Simulation summary

Calculations on tetragonal BeCoAlO4 (beryllium cobalt aluminum oxide) in No. 91 with r²SCAN yield a shear modulus of 158 GPa and a modulus of elasticity of 387 GPa. Calculations on cubic CsRbKBi intermetallic in No. 216 with r2SCAN+rVV10 yield an energy above the hull (EAH) of 1 meV per atom, a cohesive energy of 1.81 eV/atom, a ρ of 4.51 g/cc and a ΔEf with SOC of -0.523 eV/atom. Calculations on orthorhombic BaTi4O6 (barium titanium oxide) in No. 25 with r2SCAN+U yield an energy above the hull (EAH) of 62 meV per atom and a ρ of 5.26 g/cc. Calculations on WSSe in P-6m2 (P-6m2 order with 7% unlike pairs) with LDA (VWN) (remark: doubtful: it includes the strain energy of another functional's geometry) yield an energy relative to the P3m1 ordering of 0.889 meV per atom. Calculations on tetragonal AgMn2InSe4 (silver manganese indium selenide) in No. 121 with r2SCAN+rVV10 yield an EFG Vzz (In) of -2.26 ×10²¹ V/m², an EFG asymmetry parameter η at the In site of 0.00, an In quadrupolar coupling magnitude of 42.2 MHz, a frequency of the uppermost In NQR line of 7.03 MHz, an EFG Vzz (Se) of 14.2 ×10²¹ V/m² and an EFG asymmetry parameter η at the Se site of 0.07. With r²SCAN, we obtain for MgB2C2 in Cmce a K0 of 165 GPa. Calculations on rhombohedral RbUSeS in No. 160 with r2SCAN+rVV10 yield a fraction of incident sunlight absorbed by an opaque specimen of 81 %, a visible transmittance T_vis at a film thickness of 10 nm of 90 %, a width of the photon-energy range with hyperbolic dispersion of 0.00 eV and a mean imaginary dielectric constant ε₂ due to interband transitions at wavelengths of 800 to 2500 nm of 4.3. With r2SCAN+D3(BJ), we obtain for NbWTe4 in Cm a formation energy from the elements of -0.30 eV/atom.